Computed values

MgGe(PO4)2 [C2/m] | r²SCAN | energy above hull 29 meV/atom | cohesive energy 5.30 eV/atom | density 3.79 g/cm³
inverse spinel Zn2SnO4 [Imma], interstitial H | HSE06 | transition level above valence band (+1/0) 2.79 eV | transition level below conduction band (+1/0) 0.03 eV
Au₃GdO₆ [P-1, no. 2] | r²SCAN | volume 14 Å³/atom
(010) Zn₂Ca₃Si₄ surface [C2/m, no. 12], 6.1-Å-thick slab | r²SCAN | mean distance to the nearest neighbour 2.562 Å | distance between the film's outermost nuclei 4.325 Å | shortest distance between two atoms 2.243 Å
amorphous Hf₁₆.₆₇Si₁₆.₆₇O₆₆.₆₇, Pt at an interstitial site (Ptᵢ), mean across sites | HSE06 (remark: this method missed its lab check; a learned potential made the glass) | vertical level above valence band (charge +3 to +2) 1.62 eV | vertical level below conduction band (charge +3 to +2) 4.32 eV | vertical level above valence band (charge +2 to +1) 4.34 eV | vertical level below conduction band (charge +2 to +1) 1.60 eV | vertical level above valence band (charge +1 to +2) 0.20 eV | vertical level below conduction band (charge +1 to +2) 5.74 eV
Fm-3m Ir (111)/I4/mcm W₅Si₃ (101) interface | r2SCAN+rVV10 | work of separation 5.47 J/m² | shortest distance across 2.41 Å | contact potential 0.83 eV
Sc₃LaNa₄Se₈ [R-3m, no. 166] | r²SCAN | field gradient Vzz (La) 3.81 ×10²¹ V/m² | field gradient's asymmetry (La) 0.00 | quadrupole coupling size (La) 19.0 MHz | highest NQR line (La) 4.06 MHz | field gradient Vzz (Sc) 0.66 ×10²¹ V/m² | field gradient's asymmetry (Sc) 0.99
Mg4Cu2Zn [R-3m], (0001) surface, 21.1 Å film | r²SCAN | mean distance to the nearest neighbour 2.680 Å | distance between the film's outermost nuclei 19.57 Å | shortest distance between two atoms 2.641 Å
P6₃/mmc Ru (10-11)/Pnnm CaCl₂ (010) interface | r2SCAN+rVV10 | shortest distance across 2.46 Å | interface dipole -0.13 eV
ZrPN₃ [C2/c, no. 15], holes | r2SCAN + SOC | Seebeck coefficient at 600 K (doping 1e+18 per cm³) 663 μV/K | Seebeck coefficient at 600 K (doping 1e+19 per cm³) 465 μV/K | Seebeck coefficient at 600 K (doping 1e+20 per cm³) 272 μV/K | Seebeck coefficient at 600 K (doping 1e+21 per cm³) 113 μV/K
AlCo₂LaO₅ [Cc, no. 9] | r2SCAN+U | density 6.26 g/cm³
cordierite (Al₄Mg₂Si₅O₁₈), (111) slab, half a layer of O termination above O and Mg, from the bulk band edges | r²SCAN | surface ionization energy 8.0 eV
InHgY [P6₃mc, no. 186] | r²SCAN | volume 25 Å³/atom
double perovskite OsNiCa₂O₆ | HSE06 | sizes of the largest moments within atomic spheres (Ni) 1.69 μB | sizes of the largest moments within atomic spheres (Os) 0.88 μB
Co₃Nb, (0001) film, ≈14 Å thick, Co → Rh substitution at the outermost Co sites | HSE06 | theoretical band gap 0.0 eV
HfFe4P12 [Im-3] | r²SCAN | shear modulus 134 GPa | Young's modulus 318 GPa | Poisson ratio 0.19 | density 5.60 g/cm³ | hydrostatic bulk modulus 172 GPa | universal anisotropy index 0.03